Computed values

r2SCAN+rVV10 predicts that Zn4Te3Se (#121) has a unit cell volume of 426.7 Å³ and a number of formula units Z of 2.
PET-OMat-S (machine-learned potential) predicts that Al3PSb2 (#44) has a volume of the conventional unit cell (Z = 2) of 320.1 Å³.
PET-OMat-S (machine-learned potential) gives KNaCaSn (#216) a volume of the conventional unit cell (16 atoms) of 504.7 Å³.
r2SCAN+rVV10 predicts that La4Ge3S12 (#161) has a unit cell volume (hexagonal axes) of 2658 Å³ and a number of formula units Z of 6.